Q: What does PBEsol+DMFT give for intermetallic Ti$_{6}$Co$_{5}$Cu in Immm?
A: The electronic specific heat coefficient is 59.84 mJ/(mol K²).

Task: estimate the PET-OMAD-S (machine-learned potential) result for titanium platinum silicide (TiPtSi) in P6$_{3}$mc.
Answer: lowest zone-center optical phonon frequency (negative if imaginary) 94.79 cm⁻¹, linear CTE α$_{avg}$ (300 K) 5.845 10⁻⁶/K, Grüneisen constant γ at 300 K 1.127, Cp (300 K) 67.89 J/(mol K) and entropy at 298.15 K 88.53 J/(mol K)